DFT results

Formula & Symmetry & Case & lab value & Theory & Remark & Static dielectric constant \\
\hline
MnSnTe$_4$Tl$_2$ & I$\bar{4}$2m & - & - & r2SCAN+rVV10, with PBEsol+U's ε∞ & - & 30.8 \\
GaN$_3$Sr$_3$ & P6$_3$/m & - & - & DFT (r2SCAN) & - & 14.1 \\
zinc-blende gallium(III) nitride & - & biaxially strained by +1.2% in the (110) plane & unstrained GaN (zincblende, F-43m): static permittivity 9.3 & PBEsol+D3(BJ) & - & 10.6 \\
Au3NbTe4 & P-43m & - & - & r2SCAN and r2SCAN+rVV10 & - & 11.1 \\
Ag$_5$MgO$_6$Sb & P$\bar{3}$1c & - & - & DFT (r2SCAN) & - & 12.0 \\
Bi4O7 & P-1 & +3% biaxial strain in the (100) plane & - & DFT (PBEsol) & doubtful & 45.0 \\
CoGa$_2$InO$_6$ & C2/c & - & - & r2SCAN+U and HSE06 & - & 12.3 \\
Ge$_6$La$_3$N$_{11}$ & P4bm & - & - & DFT (r2SCAN) & - & 17.9 \\